First-principles data

Formula	Space group	Theory	Result
HgGaCl4	No. 2	rev-vdW-DF2	crystal lattice energy 192.1 kJ/mol
B2H6	No. 12	optB86b-vdW	crystal lattice energy 37.7 kJ/mol
Cl2O	No. 141	r2SCAN+D4	crystal lattice energy 40.3 kJ/mol; lattice energy E_latt excluding the dispersion term 24.3 kJ/mol